DFT results

Within PBE, w-boron nitride is found to have a conventional cell volume of 23.85 Å³, a number of atoms in the cell of 4 and a volume per atom of 5.962 Å³.
NbCoGe [P63mc] was studied in r2SCAN, where its conventional cell volume equals 87.05 Å³ and its number of formula units Z equals 2.